First-principles data

Q: What does DD-RSH-CAM+SOC give for Tl4InBr3I2 (C2/m)?
A: The computed electronic band gap is 2.64 eV.

Q: What does r²SCAN give for YMg11Pd (C2/m)?
A: The elastic constant C46 is 0.2 GPa.

Task: estimate the AM05 result for a phosphorus dopant on a sulfur site (P(S)) (site 1 of 3) in a sheet of ZrSnTeS₃ (1 out of 18) (remark: doubtful).
Answer: E_vac − EF 5.65 eV

Q: What does r²SCAN give for Hf₆Pd₇Al₁₆ (Fm3̄m)?
A: The CIELAB lightness L* is 78, the color coordinate a* is -4, the CIELAB b* (+ yellow, − blue) is -2 and the CIE 1976 a,b chroma is 4.

Q: What does r²SCAN give for Ba₂La₄CuPtO₁₀ (Cmmm) (calculated at 300 K)?
A: The κ_lat (a axis) is 2.4 W/mK, the κL along b is 2.4 W/mK and the lattice thermal conductivity along the c axis is 2.9 W/mK.

Task: estimate the r²SCAN result for In₃PuS₆ (P2₁/m).
Answer: Bader partial charge averaged over In sites 1.44 e, Bader partial charge averaged over Pu sites 1.84 e and Bader partial charge averaged over S sites -1.03 e

Task: estimate the r²SCAN result for Ta5VRh2 (P-4m2).
Answer: Bader partial charge averaged over Ta sites 0.60 e, Bader partial charge averaged over V sites 0.74 e and Bader partial charge averaged over Rh sites -1.86 e

Q: What does r²SCAN give for FrCm₂F₈ (C2/m)?
A: The Cm–F nearest-neighbor distance is 2.28 angstrom and the minimum francium–fluorine bond distance d_min is 3.04 angstrom.

Q: What does r²SCAN give for Ca₂TiO₄(110) (I4/mmm) (remark: may be polar)?
A: The surface energy per unit area is 2.71 J/m².

Task: estimate the GGA-PBEsol result for HfZr2SiO8 (P-42m).
Answer: lowest zone-center optical phonon frequency (negative if imaginary) 105.4 1/cm, mean high-frequency relative permittivity 5.001, orientationally averaged refractive index in the long-wavelength limit 2.236 and birefringence n∥ − n⊥ relative to the optic axis -0.009

Q: What does HSE06 with spin–orbit coupling give for the junction between ZnTe and Zn₀.₁₂₅Cd₀.₈₇₅Se on a (001) ZnTe substrate?
A: The conduction band offset Ec(Zn₀.₁₂₅Cd₀.₈₇₅Se) − Ec(ZnTe) is -1.329 eV, the valence band offset Ev(ZnTe) − Ev(Zn₀.₁₂₅Cd₀.₈₇₅Se) is 0.771 eV, the computed bandgap of ZnTe is 1.989 eV and the computed bandgap of Zn₀.₁₂₅Cd₀.₈₇₅Se is 1.431 eV.

Q: What does r2SCAN+rVV10 give for CsNbN2 (I-42d)?
A: The formation energy is -1.06 eV/atom.